First-principles data

NbFeCoIr (Pmmm) by r2SCAN meta-GGA => mean Bader atomic volume of niobium 12.1 Å³, mean Bader atomic volume of iron 11.1 Å³, mean Bader atomic volume of cobalt 11.9 Å³, mean Bader atomic volume of iridium 18.7 Å³
pyrochlore Eu₂Tc₂O₇ by r2SCAN meta-GGA => Eu 5d contribution to N(EF) in states per eV per Eu atom 0.048, Eu 4f contribution to N(EF) in states per eV per Eu atom 3.34, Tc 4d contribution to N(EF) in states per eV per Tc atom 0.37, O 2p contribution to N(EF) in states per eV per O atom 0.15
Co₄Ni (Immm), -1.6% (100) biaxial strain by r2SCAN meta-GGA => longest Co–neighbour distance in the first coordination sphere 2.492 Å
BaSrPd₄Ge₂ (P-6m2) by r2SCAN meta-GGA => enthalpy of formation -0.68 eV per atom
CrTa₄S₈ (P6₃/mmc) by r2SCAN meta-GGA => calculated Eg (with SOC) 0.00 eV
MnRh2Si (Fm-3m) by r2SCAN meta-GGA => calculated density 9.119 g/cm³, mean nearest-neighbor separation 2.575 Å, lattice constant a 5.947 Å, average of the 8 shortest interatomic distances from the Si site 2.575 Å
C₂₀H₂₄F₆N₆O₂Si (P-1) by r2SCAN+rVV10 => electron DOS effective mass 5.2 mₑ, conduction band effective density of states Nc at 300 K 2.9e+20 cm⁻³, energy separation to the next conduction band 0.16 eV, hole eff. mass 5.1 mₑ, mh* (DOS) 7.6 mₑ, effective density of states in the valence band at 300 K 5.2e+20 cm⁻³
WRh₃ (P6₃/mmc) by r2SCAN+rVV10 (remark: doubtful) => DOS within ~0.2 eV of EF 0.723 states/eV per atom
BiScO₄ (P2/c), at 600 kelvin by r2SCAN meta-GGA => κ_lat 5.3 W/(m·K), isotopically pure lattice thermal conductivity 5.3 W/(m·K), lattice thermal conductivity of a polycrystal with 100 nm grains 3.8 W/(m·K), phononic thermal diffusivity 1.7 mm²/s, constant-volume heat capacity 3.06 MJ/(m³ K), heat-capacity-weighted anharmonic linewidth-to-frequency ratio in percent 2.9
Ba5(BO3)3Br (C2221) by r2SCAN meta-GGA => powder SHG coefficient 0.62 pm/V, maximum SHG coefficient d for parallel pump and harmonic polarizations 0.84 pm/V, Miller's rule coefficient Δ 0.062 pm/V
P42/mnm CrO2(110) on Fm-3m Cu(110), fit 2 by r2SCAN+rVV10 => ideal work of separation 2.14 J m⁻², shortest film–substrate distance 1.86 Å, contact potential difference V_CPD 1.51 eV
Ag₂HgSiTeS₃ (Cm) by HSE06+SOC => σ/τ in the direction of maximum conductivity at zero doping and T = 600 K 0.00015 ×10¹⁸ per Ω m s, σ/τ in the direction of maximum conductivity at zero doping and T = 900 K 0.0097 ×10¹⁸ per Ω m s, second-largest eigenvalue of the σ/τ tensor at zero doping and 600 K 0.00012 ×10¹⁸ per Ω m s, second-largest eigenvalue of the σ/τ tensor at zero doping and 900 K 0.0076 ×10¹⁸ per Ω m s, smallest eigenvalue of the σ/τ tensor at zero doping and 600 K 9.7e-05 ×10¹⁸ per Ω m s, smallest eigenvalue of the σ/τ tensor at zero doping and 900 K 0.0057 ×10¹⁸ per Ω m s
zinc-blende cobalt mononitride, spin-unpolarized by r2SCAN meta-GGA => enthalpy of formation 0.14 eV per atom
RbNaS (P4/nmm), Sm on Na's site, in the growth that favours it most by r2SCAN+rVV10 with HSE06 band edges (remark: further charges may be stable) => defect formation energy at mid-gap -0.13 eV
Nb₂Fe₃Co (P6₃/mmc) by r2SCAN meta-GGA => magnetic moment at the Nb site -0.09 Bohr magnetons, magnetic moment at the Fe site 2.62 Bohr magnetons, magnetic moment at the Co site 1.83 Bohr magnetons
BeZn₄S₃Te₂ (R3m), +1% (10-10) biaxial strain by DFT (PBEsol) => V/N 21.8 Å³ per atom
Zr₂Ni₂AlBi (I-42d) by r2SCAN meta-GGA => electron mass m* in the basal (ab) plane 0.58 mₑ, c-axis electron effective mass 0.98 mₑ
LaBiS₃ (P2₁/m) by r2SCAN+rVV10 => electric field gradient Vzz at La 7.62 ×10²¹ V/m², ηQ(La) 1, abs(CQ) for La 37.9 MHz, frequency of the uppermost La NQR line 7.26 MHz, electric field gradient Vzz at Bi -12.7 ×10²¹ V/m², ηQ(Bi) 0.13
Mg2MoPt9 (P4/mmm) by r2SCAN meta-GGA => net magnetization 0.03 μB per atom
Ga₂(HPO₃)₃·4H₂O (P2₁) by HSE06 hybrid DFT => calculated E_gap 7.44 eV
U₃Pt₃Sb₄ (I-43d) by r2SCAN meta-GGA => energy above hull (E_hull) 0.0 meV/atom, cohesion energy 5.24 eV per atom, calculated density 12.68 g/cm³, formation energy with SOC -0.875 eV per atom
Zn₂AsI (I-42d) by r2SCAN+rVV10 shifted to the HSE06 gap => no(589 nm) 2.86, refractive index at 589 nm for light polarized along c 2.85
HfZrTiNi₂Pd₂As₄ (Pm) by r2SCAN meta-GGA => Ni 3d PDOS per atom integrated over occupied states 8.9, normalized first moment of the occupied Ni 3d projected density of states about EF -2.42 eV, Pd 4d PDOS per atom integrated over occupied states 9.2, normalized first moment of the occupied Pd 4d projected density of states about EF -3.70 eV, As 4s PDOS per atom integrated over occupied states 1.6, normalized first moment of the occupied As 4s projected density of states about EF -12.22 eV
Ca₂Ni₁₅Cu₂ (R-3m) by r2SCAN meta-GGA => enthalpy of formation -0.04 eV per atom